Computed values

Ca<sub>4</sub>PdPt<sub>2</sub>Ag [R-3m, #166]
functional: r2SCAN meta-GGA
interband imaginary permittivity ε″ at 3 eV: 5.1
interband imaginary permittivity ε″ at 5 eV: 3.5

Ta<sub>2</sub>ZnAl [Amm2, #38]
functional: r2SCAN meta-GGA
interband imaginary permittivity ε″ at 3 eV: 16
interband imaginary permittivity ε″ at 5 eV: 12

Ca<sub>2</sub>Zn [I4/mcm, #140]
functional: r2SCAN meta-GGA
interband imaginary permittivity ε″ at 0.5 eV: 58
interband imaginary permittivity ε″ at 0.75 eV: 24
interband imaginary permittivity ε″ at 1 eV: 31
interband imaginary permittivity ε″ at 1.25 eV: 15
interband imaginary permittivity ε″ at 1.5 eV: 10
interband imaginary permittivity ε″ at 2 eV: 3.7

Cr<sub>2</sub>MnAl [Immm, #71]
functional: r2SCAN meta-GGA
interband imaginary permittivity ε″ at 3 eV: 21
interband imaginary permittivity ε″ at 5 eV: 9.5

Y<sub>2</sub>AuSi [Amm2, #38]
functional: r2SCAN meta-GGA
interband imaginary permittivity ε″ at 0.5 eV: 27
interband imaginary permittivity ε″ at 0.75 eV: 22
interband imaginary permittivity ε″ at 1 eV: 24
interband imaginary permittivity ε″ at 1.25 eV: 16
interband imaginary permittivity ε″ at 1.5 eV: 23
interband imaginary permittivity ε″ at 2 eV: 19

LaAg<sub>2</sub>Ga<sub>2</sub> [I4/mmm, #139]
functional: r2SCAN meta-GGA
interband imaginary permittivity ε″ at 0.5 eV: 37
interband imaginary permittivity ε″ at 0.75 eV: 35
interband imaginary permittivity ε″ at 1 eV: 28
interband imaginary permittivity ε″ at 1.25 eV: 17
interband imaginary permittivity ε″ at 1.5 eV: 13
interband imaginary permittivity ε″ at 2 eV: 12

La3Ru2Sn3 [C2/m]
functional: r2SCAN meta-GGA
interband imaginary permittivity ε″ at 3 eV: 15
interband imaginary permittivity ε″ at 5 eV: 8.9

LaScZn2Al2 [P-3m1]
functional: r2SCAN meta-GGA
interband imaginary permittivity ε″ at 3 eV: 14
interband imaginary permittivity ε″ at 5 eV: 9.2

Sr<sub>2</sub>PtCu [P2<sub>1</sub>/m, #11]
functional: r2SCAN meta-GGA
interband imaginary permittivity ε″ at 3 eV: 7.3
interband imaginary permittivity ε″ at 5 eV: 3.7

Ag<sub>7</sub>Ga<sub>2</sub>Al<sub>2</sub> [Imm2, #44]
functional: r2SCAN meta-GGA
interband imaginary permittivity ε″ at 3 eV: 12
interband imaginary permittivity ε″ at 5 eV: 3.4

Ag<sub>5</sub>Au<sub>7</sub> [C2/m, #12]
functional: r2SCAN meta-GGA
interband imaginary permittivity ε″ at 3 eV: 6.0
interband imaginary permittivity ε″ at 5 eV: 4.4

Li<sub>2</sub>SrZn<sub>2</sub>Ge<sub>2</sub> [R-3m, #166]
functional: r2SCAN meta-GGA
interband imaginary permittivity ε″ at 0.5 eV: 7.1
interband imaginary permittivity ε″ at 0.75 eV: 3.2
interband imaginary permittivity ε″ at 1 eV: 3.8
interband imaginary permittivity ε″ at 1.25 eV: 11
interband imaginary permittivity ε″ at 1.5 eV: 9.6
interband imaginary permittivity ε″ at 2 eV: 12

NiIrTe4 [P2/m]
functional: r2SCAN+rVV10
interband imaginary permittivity ε″ at 0.5 eV: 42
interband imaginary permittivity ε″ at 0.75 eV: 38
interband imaginary permittivity ε″ at 1 eV: 36
interband imaginary permittivity ε″ at 1.25 eV: 29
interband imaginary permittivity ε″ at 1.5 eV: 25
interband imaginary permittivity ε″ at 2 eV: 21

SrPt<sub>3</sub>P [P4/nmm, #129]
functional: r2SCAN meta-GGA
interband imaginary permittivity ε″ at 0.5 eV: 19
interband imaginary permittivity ε″ at 0.75 eV: 31
interband imaginary permittivity ε″ at 1 eV: 29
interband imaginary permittivity ε″ at 1.25 eV: 26
interband imaginary permittivity ε″ at 1.5 eV: 24
interband imaginary permittivity ε″ at 2 eV: 23

La<sub>2</sub>MgAlN [P4/mmm, #123]
functional: r2SCAN meta-GGA
interband imaginary permittivity ε″ at 3 eV: 9.5
interband imaginary permittivity ε″ at 5 eV: 6.7

NbNiGa [P6<sub>3</sub>/mmc, #194]
functional: r2SCAN meta-GGA
interband imaginary permittivity ε″ at 3 eV: 16
interband imaginary permittivity ε″ at 5 eV: 10

Ti<sub>2</sub>NbCu<sub>2</sub>Zn<sub>5</sub> [P4/mbm, #127]
functional: r2SCAN meta-GGA
interband imaginary permittivity ε″ at 0.5 eV: 47
interband imaginary permittivity ε″ at 0.75 eV: 47
interband imaginary permittivity ε″ at 1 eV: 44
interband imaginary permittivity ε″ at 1.25 eV: 37
interband imaginary permittivity ε″ at 1.5 eV: 30
interband imaginary permittivity ε″ at 2 eV: 25

Sc<sub>3</sub>AlO [Cmcm, #63]
functional: r2SCAN meta-GGA
interband imaginary permittivity ε″ at 3 eV: 8.5
interband imaginary permittivity ε″ at 5 eV: 6.0

PrNi2Ge2 [I4/mmm]
functional: r2SCAN meta-GGA
interband imaginary permittivity ε″ at 3 eV: 9.7
interband imaginary permittivity ε″ at 5 eV: 11

Hf2Ir [Fd-3m]
functional: r2SCAN meta-GGA
interband imaginary permittivity ε″ at 0.5 eV: 43
interband imaginary permittivity ε″ at 0.75 eV: 33
interband imaginary permittivity ε″ at 1 eV: 40
interband imaginary permittivity ε″ at 1.25 eV: 36
interband imaginary permittivity ε″ at 1.5 eV: 24
interband imaginary permittivity ε″ at 2 eV: 22

TaSeS [P3m1, #156]
functional: r2SCAN+rVV10
interband imaginary permittivity ε″ at 3 eV: 3.4
interband imaginary permittivity ε″ at 5 eV: 7.2

Sr3Mg7Zn2 [R-3m]
functional: r2SCAN meta-GGA
interband imaginary permittivity ε″ at 0.5 eV: 130
interband imaginary permittivity ε″ at 0.75 eV: 56
interband imaginary permittivity ε″ at 1 eV: 39
interband imaginary permittivity ε″ at 1.25 eV: 19
interband imaginary permittivity ε″ at 1.5 eV: 12
interband imaginary permittivity ε″ at 2 eV: 9.2

La3Cu4Ge4 [Immm]
functional: r2SCAN meta-GGA
interband imaginary permittivity ε″ at 3 eV: 12
interband imaginary permittivity ε″ at 5 eV: 8.7

strontium digallide [P6/mmm, #191]
functional: r2SCAN meta-GGA
interband imaginary permittivity ε″ at 0.5 eV: 13
interband imaginary permittivity ε″ at 0.75 eV: 18
interband imaginary permittivity ε″ at 1 eV: 16
interband imaginary permittivity ε″ at 1.25 eV: 13
interband imaginary permittivity ε″ at 1.5 eV: 15
interband imaginary permittivity ε″ at 2 eV: 14